Calculated properties

- CrRb$_{3}$Cl$_{6}$ [R-3c]: r²SCAN+U+rVV10 heat capacity at constant volume (50 K) 100 J/(mol K), heat capacity at constant volume (100 K) 174 J/(mol K), heat capacity at constant volume (200 K) 223 J/(mol K), heat capacity at constant volume (298 K) 237 J/(mol K), heat capacity at constant volume (600 K) 246 J/(mol K), heat capacity at constant volume (1000 K) 248 J/(mol K)
- PdMn$_{2}$O$_{6}$ [C2/m]: r²SCAN+U+rVV10 heat capacity at constant volume (50 K) 13.5 J/(mol K), heat capacity at constant volume (100 K) 40.5 J/(mol K), heat capacity at constant volume (200 K) 108.0 J/(mol K), heat capacity at constant volume (298 K) 154.8 J/(mol K), heat capacity at constant volume (600 K) 202.5 J/(mol K), heat capacity at constant volume (1000 K) 216.0 J/(mol K)
- Y$_{3}$LiNa$_{2}$Se$_{6}$ [C2/m]: r²SCAN+rVV10 heat capacity at constant volume (50 K) 100 J/(mol K), heat capacity at constant volume (100 K) 211 J/(mol K), heat capacity at constant volume (200 K) 272 J/(mol K), heat capacity at constant volume (298 K) 287 J/(mol K), heat capacity at constant volume (600 K) 296 J/(mol K), heat capacity at constant volume (1000 K) 298 J/(mol K)
- MgMn2O4 [I41/a]: r²SCAN+U heat capacity at constant volume (50 K) 9.8 J/(mol K), heat capacity at constant volume (100 K) 40.6 J/(mol K), heat capacity at constant volume (200 K) 98.7 J/(mol K), heat capacity at constant volume (298 K) 130.2 J/(mol K), heat capacity at constant volume (600 K) 161.0 J/(mol K), heat capacity at constant volume (1000 K) 169.4 J/(mol K)
- InNiCuF$_{6}$ [P-31c]: r²SCAN+U heat capacity at constant volume (50 K) 47.7 J/(mol K), heat capacity at constant volume (100 K) 103.5 J/(mol K), heat capacity at constant volume (200 K) 170.1 J/(mol K), heat capacity at constant volume (298 K) 196.2 J/(mol K), heat capacity at constant volume (600 K) 216.9 J/(mol K), heat capacity at constant volume (1000 K) 221.4 J/(mol K)
- HfSeS [P3m1]: r²SCAN+rVV10 heat capacity at constant volume (50 K) 21.6 J/(mol K), heat capacity at constant volume (100 K) 45.0 J/(mol K), heat capacity at constant volume (200 K) 64.2 J/(mol K), heat capacity at constant volume (298 K) 69.6 J/(mol K), heat capacity at constant volume (600 K) 73.5 J/(mol K), heat capacity at constant volume (1000 K) 74.4 J/(mol K)
- ZnMnFe4O8 [F-43m]: r²SCAN+U heat capacity at constant volume (50 K) 28 J/(mol K), heat capacity at constant volume (100 K) 98 J/(mol K), heat capacity at constant volume (200 K) 213 J/(mol K), heat capacity at constant volume (298 K) 272 J/(mol K), heat capacity at constant volume (600 K) 326 J/(mol K), heat capacity at constant volume (1000 K) 340 J/(mol K)
- AlScY$_{2}$O$_{6}$ [P2$_{1}$/c]: r2SCAN heat capacity at constant volume (50 K) 18 J/(mol K), heat capacity at constant volume (100 K) 64 J/(mol K), heat capacity at constant volume (200 K) 144 J/(mol K), heat capacity at constant volume (298 K) 188 J/(mol K), heat capacity at constant volume (600 K) 231 J/(mol K), heat capacity at constant volume (1000 K) 242 J/(mol K)
- Au$_{2}$CaO$_{4}$ [I4$_{1}$/a]: r2SCAN heat capacity at constant volume (50 K) 25.9 J/(mol K), heat capacity at constant volume (100 K) 61.6 J/(mol K), heat capacity at constant volume (200 K) 109.9 J/(mol K), heat capacity at constant volume (298 K) 135.8 J/(mol K), heat capacity at constant volume (600 K) 163.1 J/(mol K), heat capacity at constant volume (1000 K) 170.1 J/(mol K)
- Zn$_{3}$CdS$_{4}$ [P-43m]: r2SCAN heat capacity at constant volume (50 K) 52.8 J/(mol K), heat capacity at constant volume (100 K) 107.2 J/(mol K), heat capacity at constant volume (200 K) 163.2 J/(mol K), heat capacity at constant volume (298 K) 181.6 J/(mol K), heat capacity at constant volume (600 K) 194.4 J/(mol K), heat capacity at constant volume (1000 K) 197.6 J/(mol K)
- Mg$_{5}$CaP$_{4}$ [P-3m1]: r2SCAN heat capacity at constant volume (50 K) 35 J/(mol K), heat capacity at constant volume (100 K) 113 J/(mol K), heat capacity at constant volume (200 K) 195 J/(mol K), heat capacity at constant volume (298 K) 222 J/(mol K), heat capacity at constant volume (600 K) 242 J/(mol K), heat capacity at constant volume (1000 K) 247 J/(mol K)
- Rh$_{2}$CdO$_{4}$ [Fd-3m]: r2SCAN heat capacity at constant volume (50 K) 18.9 J/(mol K), heat capacity at constant volume (100 K) 48.3 J/(mol K), heat capacity at constant volume (200 K) 99.4 J/(mol K), heat capacity at constant volume (298 K) 130.2 J/(mol K), heat capacity at constant volume (600 K) 161.0 J/(mol K), heat capacity at constant volume (1000 K) 169.4 J/(mol K)
- Ti5Al2C3 [R-3m]: r2SCAN heat capacity at constant volume (50 K) 12 J/(mol K), heat capacity at constant volume (100 K) 65 J/(mol K), heat capacity at constant volume (200 K) 147 J/(mol K), heat capacity at constant volume (298 K) 188 J/(mol K), heat capacity at constant volume (600 K) 231 J/(mol K), heat capacity at constant volume (1000 K) 242 J/(mol K)
- InCdPSe [R3m]: r²SCAN+rVV10 heat capacity at constant volume (50 K) 36.8 J/(mol K), heat capacity at constant volume (100 K) 64.0 J/(mol K), heat capacity at constant volume (200 K) 86.4 J/(mol K), heat capacity at constant volume (298 K) 93.2 J/(mol K), heat capacity at constant volume (600 K) 98.0 J/(mol K), heat capacity at constant volume (1000 K) 99.2 J/(mol K)
- antarcticite (CaCl$_{2}$·6H$_{2}$O): r²SCAN+rVV10 heat capacity at constant volume (50 K) 52 J/(mol K), heat capacity at constant volume (100 K) 134 J/(mol K), heat capacity at constant volume (200 K) 237 J/(mol K), heat capacity at constant volume (298 K) 292 J/(mol K), heat capacity at constant volume (600 K) 365 J/(mol K), heat capacity at constant volume (1000 K) 412 J/(mol K); vs expt.: heat capacity = 320 J/(mol K) for CaCl2(H2O)6
- Rb$_{2}$S$_{3}$ [Cmc2$_{1}$]: r²SCAN+rVV10 heat capacity at constant volume (50 K) 56.0 J/(mol K), heat capacity at constant volume (100 K) 87.5 J/(mol K), heat capacity at constant volume (200 K) 109.0 J/(mol K), heat capacity at constant volume (298 K) 116.5 J/(mol K), heat capacity at constant volume (600 K) 122.5 J/(mol K), heat capacity at constant volume (1000 K) 124.0 J/(mol K)
- SrO$_{2}$ [I4/mmm]: r2SCAN heat capacity at constant volume (50 K) 17.4 J/(mol K), heat capacity at constant volume (100 K) 40.2 J/(mol K), heat capacity at constant volume (200 K) 57.6 J/(mol K), heat capacity at constant volume (298 K) 63.9 J/(mol K), heat capacity at constant volume (600 K) 70.8 J/(mol K), heat capacity at constant volume (1000 K) 73.2 J/(mol K); vs expt.: heat capacity = 16.5 cal/(mol K) (298.15 K)
- CaSbAsO$_{6}$ [P-31c]: r2SCAN heat capacity at constant volume (50 K) 18.0 J/(mol K), heat capacity at constant volume (100 K) 55.8 J/(mol K), heat capacity at constant volume (200 K) 119.7 J/(mol K), heat capacity at constant volume (298 K) 159.3 J/(mol K), heat capacity at constant volume (600 K) 204.3 J/(mol K), heat capacity at constant volume (1000 K) 216.9 J/(mol K)
- YZn3N3 [P63/mmc]: r2SCAN heat capacity at constant volume (50 K) 28.0 J/(mol K), heat capacity at constant volume (100 K) 69.3 J/(mol K), heat capacity at constant volume (200 K) 118.3 J/(mol K), heat capacity at constant volume (298 K) 142.8 J/(mol K), heat capacity at constant volume (600 K) 165.2 J/(mol K), heat capacity at constant volume (1000 K) 170.8 J/(mol K)
- downeyite (SeO$_{2}$): r²SCAN+rVV10 heat capacity at constant volume (50 K) 12.3 J/(mol K), heat capacity at constant volume (100 K) 27.6 J/(mol K), heat capacity at constant volume (200 K) 46.2 J/(mol K), heat capacity at constant volume (298 K) 56.4 J/(mol K), heat capacity at constant volume (600 K) 68.4 J/(mol K), heat capacity at constant volume (1000 K) 72.3 J/(mol K); vs expt.: heat capacity = 13.937 cal/(mol K) (298 K)
- Mo$_{2}$Sm$_{2}$O$_{7}$ [I4$_{1}$/a]: r²SCAN+U heat capacity at constant volume (50 K) 36 J/(mol K), heat capacity at constant volume (100 K) 92 J/(mol K), heat capacity at constant volume (200 K) 174 J/(mol K), heat capacity at constant volume (298 K) 216 J/(mol K), heat capacity at constant volume (600 K) 256 J/(mol K), heat capacity at constant volume (1000 K) 267 J/(mol K)
- Co5Ga3 [Cmmm]: r2SCAN heat capacity at constant volume (50 K) 33.6 J/(mol K), heat capacity at constant volume (100 K) 108.0 J/(mol K), heat capacity at constant volume (200 K) 168.0 J/(mol K), heat capacity at constant volume (298 K) 184.8 J/(mol K), heat capacity at constant volume (600 K) 196.0 J/(mol K), heat capacity at constant volume (1000 K) 198.4 J/(mol K)
- Re2O5(SO4)2 [Pba2]: r²SCAN+rVV10 heat capacity at constant volume (50 K) 51 J/(mol K), heat capacity at constant volume (100 K) 119 J/(mol K), heat capacity at constant volume (200 K) 216 J/(mol K), heat capacity at constant volume (298 K) 275 J/(mol K), heat capacity at constant volume (600 K) 364 J/(mol K), heat capacity at constant volume (1000 K) 398 J/(mol K)
- FeBaF$_{4}$ [Cmc2$_{1}$]: r²SCAN+U heat capacity at constant volume (50 K) 35.4 J/(mol K), heat capacity at constant volume (100 K) 78.6 J/(mol K), heat capacity at constant volume (200 K) 120.0 J/(mol K), heat capacity at constant volume (298 K) 134.4 J/(mol K), heat capacity at constant volume (600 K) 145.2 J/(mol K), heat capacity at constant volume (1000 K) 148.2 J/(mol K)
- CrScO$_{3}$ [Pnma]: r²SCAN+U heat capacity at constant volume (50 K) 7.0 J/(mol K), heat capacity at constant volume (100 K) 28.0 J/(mol K), heat capacity at constant volume (200 K) 68.5 J/(mol K), heat capacity at constant volume (298 K) 91.5 J/(mol K), heat capacity at constant volume (600 K) 114.5 J/(mol K), heat capacity at constant volume (1000 K) 121.0 J/(mol K)
- ZrTiS4 [C2/m]: r²SCAN+rVV10 heat capacity at constant volume (50 K) 28.2 J/(mol K), heat capacity at constant volume (100 K) 71.4 J/(mol K), heat capacity at constant volume (200 K) 118.8 J/(mol K), heat capacity at constant volume (298 K) 134.4 J/(mol K), heat capacity at constant volume (600 K) 145.8 J/(mol K), heat capacity at constant volume (1000 K) 148.2 J/(mol K)
- Sr$_{2}$CuH$_{2}$Se$_{4}$O$_{12}$ [P-1]: r2SCAN heat capacity at constant volume (50 K) 90 J/(mol K), heat capacity at constant volume (100 K) 195 J/(mol K), heat capacity at constant volume (200 K) 311 J/(mol K), heat capacity at constant volume (298 K) 378 J/(mol K), heat capacity at constant volume (600 K) 462 J/(mol K), heat capacity at constant volume (1000 K) 491 J/(mol K)
- Sr3Te2S [P-3m1]: r²SCAN+rVV10 heat capacity at constant volume (50 K) 68.4 J/(mol K), heat capacity at constant volume (100 K) 117.6 J/(mol K), heat capacity at constant volume (200 K) 140.4 J/(mol K), heat capacity at constant volume (298 K) 145.2 J/(mol K), heat capacity at constant volume (600 K) 148.8 J/(mol K), heat capacity at constant volume (1000 K) 149.4 J/(mol K)
- Cu$_{3}$CaO$_{4}$ [Pm-3n]: r2SCAN heat capacity at constant volume (50 K) 16.8 J/(mol K), heat capacity at constant volume (100 K) 62.4 J/(mol K), heat capacity at constant volume (200 K) 129.6 J/(mol K), heat capacity at constant volume (298 K) 160.8 J/(mol K), heat capacity at constant volume (600 K) 188.8 J/(mol K), heat capacity at constant volume (1000 K) 195.2 J/(mol K)
- CrAuSe$_{4}$ [P2/m]: r2SCAN heat capacity at constant volume (50 K) 48.0 J/(mol K), heat capacity at constant volume (100 K) 97.8 J/(mol K), heat capacity at constant volume (200 K) 132.6 J/(mol K), heat capacity at constant volume (298 K) 141.6 J/(mol K), heat capacity at constant volume (600 K) 147.6 J/(mol K), heat capacity at constant volume (1000 K) 148.8 J/(mol K)
- InScTe$_{3}$ [Cmc2$_{1}$]: r²SCAN+rVV10 heat capacity at constant volume (50 K) 59.5 J/(mol K), heat capacity at constant volume (100 K) 96.5 J/(mol K), heat capacity at constant volume (200 K) 116.0 J/(mol K), heat capacity at constant volume (298 K) 120.5 J/(mol K), heat capacity at constant volume (600 K) 123.5 J/(mol K), heat capacity at constant volume (1000 K) 124.5 J/(mol K)
- Sn$_{2}$ZnCdSb$_{4}$ [I-4]: r²SCAN+rVV10 heat capacity at constant volume (50 K) 89.6 J/(mol K), heat capacity at constant volume (100 K) 151.2 J/(mol K), heat capacity at constant volume (200 K) 184.8 J/(mol K), heat capacity at constant volume (298 K) 192.8 J/(mol K), heat capacity at constant volume (600 K) 197.6 J/(mol K), heat capacity at constant volume (1000 K) 199.2 J/(mol K)